First-principles data

When Ge7Si9 (space group Pm) is calculated with r2SCAN, the hole effective mass along b is 0.16 m_0, the a-axis hole mass m<sub>h</sub>,a is 0.29 m_0 and the hole effective mass along the c axis is 0.68 m_0.
We ran r2SCAN on C6 Li1 Si6 (space group No. 156) and found that its crystallographic density D<sub>x</sub> is 2.90 g/cm^3 and its crystal binding energy relative to isolated atoms is 6.04 eV per atom.
When Co13 Pd2 (space group No. 2) is calculated with r2SCAN, the total magnetic moment per atom is 1.74 μ_B/atom.
When rock-salt BaTe (space group Fm-3m) (-1.5% biaxial strain in the (001) plane) is calculated with PBEsol, the lowest optical-branch frequency at the BZ center (negative for an imaginary mode) is 90.39 cm-1, the κ<sub>l</sub>,avg (300 K) is 9.102 W/m·K, the lattice thermal conductivity perpendicular to the c axis at room temperature is 9.930 W/m·K, the phonon thermal conductivity along the c-axis at room temperature is 7.446 W/m·K and the direction-averaged lattice contribution to the thermal conductivity at room temperature with every element isotopically pure is 9.338 W/m·K.
When As1 Mg1 Pd2 (space group No. 63) is calculated with r2SCAN, the electric field gradient V<sub>zz</sub> at Mg is 1.02 ×10²¹ V/m², the Mg quadrupolar asymmetry parameter η<sub>Q</sub> is 0.57, the absolute value of eQV_zz/h at the magnesium nucleus is 4.92 MHz, the Mg NQR frequency ν<sub>NQR</sub> (highest line) is 1.40 MHz, the electric field gradient V<sub>zz</sub> at As is -6.16 ×10²¹ V/m² and the As quadrupolar asymmetry parameter η<sub>Q</sub> is 0.53.
When Pt1 Ru1 Sc1 Zr1 (space group No. 216) (+2% biaxial strain in the (001) plane) is calculated with r2SCAN, the lowest optical-branch frequency at the BZ center (negative for an imaginary mode) is 108.3 cm-1.
We ran r2SCAN on a (0001) slab of Al3 Pm1 (space group No. 166) and found that its work function Φ is 3.61 eV.
When Ba1 Sb3 (space group No. 14) is calculated with PBEsol, the transverse sound velocity v<sub>t</sub> of the polycrystalline aggregate is 1.310 km s⁻¹ and the elastic-constant Debye temperature T<sub>D</sub> is 134.0 K.
We ran r²SCAN+rVV10 on amorphous Si95Mg5 oxide (remark: a learned potential made the glass) and found that its average Born effective charge of Mg is 1.98 e, its average Born effective charge of O is -1.61 e and its average Born effective charge of Si is 3.21 e.
When a (3-1-21) slab of Os1 Ru3 Si4 (space group No. 146) is calculated with r2SCAN (remark: may be polar), the surface energy σ is 2.38 J/m².
In experiments on HfSiO4 (amorphous), the band gap is 6.0 eV. When HfSiO<sub>4</sub> (hafnium silicate) (space group No. 216) is calculated with GW (G0W0@PBE), the computed band-gap energy is 7.06 eV.
When Y6P5 (space group C2/m) is calculated with r2SCAN, the imaginary part of the dielectric constant due to interband transitions at 3 eV is 8.2 and the imaginary part of the dielectric constant due to interband transitions at 5 eV is 8.1.